Computed values

At the r²SCAN level, SnAl3Ga2Ca5 [P-6m2, hexagonal] shows a formation energy of -0.54 eV/atom.

According to r²SCAN, potassium hexafluoroniobate [P4_2/mcm, tetragonal] has a formation energy of -3.40 eV/atom.

At the r²SCAN level, ZnMg2As2 [P3m1, trigonal] shows a formation energy of -0.60 eV/atom.

According to r²SCAN, Pt5CaSb2 [Immm, orthorhombic] has a formation energy of -0.49 eV/atom.

According to r²SCAN, hexagonal Pd2Ge has a formation energy of -0.53 eV/atom.

At the r²SCAN+rVV10 level, ZrDySb [I4/mmm, tetragonal] shows a formation energy of -0.95 eV/atom.

At the r²SCAN+rVV10 level, BiPtS3 [C2/m] shows a formation energy of -0.34 eV/atom.

According to SevenNet-0 (machine-learned potential), TiZrSr2O6 [P2_1/c, monoclinic] has a formation energy of -3.22 eV/atom.

According to r²SCAN, GdTmCu2O4 [P-3m1] has a formation energy of -2.58 eV/atom.

According to PET-MAD-S 1.6 (machine-learned potential), Mo3C2 [C2/m] has a formation energy of -0.09 eV/atom. Measurements on Mo3C2 (phase not stated) find a formation enthalpy of -64 kJ/mol, or -0.133 eV/atom.

According to r²SCAN, Zn3Cu2O5 [R3m, rhombohedral] has a formation energy of -1.15 eV/atom.

According to TPSS, AuPt2Mo [P4/mmm, tetragonal] (remark: doubtful: it includes the strain energy of another functional's geometry) has a formation energy of -0.23 eV/atom.

At the r²SCAN level, CdCu2GeTeS3 [Cm, monoclinic] shows a formation energy of -0.42 eV/atom.

At the r²SCAN level, ScCuSeS [C2/m, monoclinic] shows a formation energy of -1.39 eV/atom.

According to GGA-PBEsol, ScHfB4 [P6/mmm, hexagonal] (superlattice, 1/1 stacking) has a formation energy of -1.00 eV/atom.

At the GGA-PBEsol level, CdZnPd2Pt2Sc2 [P-4m2, tetragonal] (superlattice, 1/1 stacking) shows a formation energy of -0.85 eV/atom.

According to r²SCAN, Sr6AuZn2 [C2/m] has a formation energy of -0.23 eV/atom.

At the B3LYP level, cubic Laves phase Al2Lu [Fd-3m, cubic] shows a formation energy of -0.54 eV/atom.

At the r²SCAN level, FeMnB2 [Pmc2_1, orthorhombic] shows a formation energy of -0.37 eV/atom.

At the r²SCAN level, TbB2C2 [P4/mbm, tetragonal] shows a formation energy of -0.55 eV/atom.

At the r²SCAN level, Al2Ir2CoCrZr2 [P-4m2, tetragonal] shows a formation energy of -0.75 eV/atom.

At the BLYP level, AlZnNi3Y [P2/m, monoclinic] shows a formation energy of -0.57 eV/atom.

According to DFT-LDA, A15 V3Ga [Pm-3n] has a formation energy of -0.21 eV/atom.

According to r²SCAN+rVV10, In2Rb3I5 [C2/m, monoclinic] has a formation energy of -1.20 eV/atom.